Calculated properties

When Sr₂ScIrO₆ [No. 12] is calculated with r2SCAN meta-GGA (remark: has imaginary modes; without LO-TO splitting), the highest phonon wavenumber at q = 0 (without LO–TO splitting) is 805 1/cm.

When AlRhPdZn [No. 216] is calculated with r2SCAN meta-GGA (remark: without LO-TO splitting), the highest phonon wavenumber at q = 0 (without LO–TO splitting) is 282 1/cm.

We ran r2SCAN meta-GGA on GdNbO4 [C2/c] (remark: without LO-TO splitting) and found that its highest phonon wavenumber at q = 0 (without LO–TO splitting) is 807 1/cm.

We ran r2SCAN meta-GGA on In₂GaAs₃ [No. 44] (remark: without LO-TO splitting) and found that its highest phonon wavenumber at q = 0 (without LO–TO splitting) is 250 1/cm.

When TaPt2 [Immm] is calculated with PET-MAD-S 1.6 (machine-learned potential) (remark: without LO-TO splitting), the highest phonon wavenumber at q = 0 (without LO–TO splitting) is 166 1/cm.

When BaSrSeTe [No. 160] is calculated with PBEsol+D3 (remark: without LO-TO splitting), the highest phonon wavenumber at q = 0 (without LO–TO splitting) is 144 1/cm.

We ran HSE06 hybrid DFT on EuAl₂GaSi [No. 107] (remark: without LO-TO splitting) and found that its highest phonon wavenumber at q = 0 (without LO–TO splitting) is 338 1/cm.

We ran r2SCAN+U+rVV10 on Mn5SnO12 [C2/m] (remark: without LO-TO splitting) and found that its highest phonon wavenumber at q = 0 (without LO–TO splitting) is 637 1/cm.

We ran r2SCAN meta-GGA on KVO2(SeO4)·3H2O [P21] (remark: without LO-TO splitting) and found that its highest phonon wavenumber at q = 0 (without LO–TO splitting) is 3685 1/cm.

When Pd₂Si [No. 71] is calculated with HSE06 hybrid DFT (remark: without LO-TO splitting), the highest phonon wavenumber at q = 0 (without LO–TO splitting) is 302 1/cm.

We ran PET-OMat-S (machine-learned potential) on V₂TaSn [No. 63] (-1.5% biaxial strain in the (001) plane) (remark: without LO-TO splitting) and found that its highest phonon wavenumber at q = 0 (without LO–TO splitting) is 291 1/cm.

When GaAl₃N₂Sb₂ [No. 35] is calculated with HSE06 hybrid DFT (remark: without LO-TO splitting), the highest phonon wavenumber at q = 0 (without LO–TO splitting) is 755 1/cm.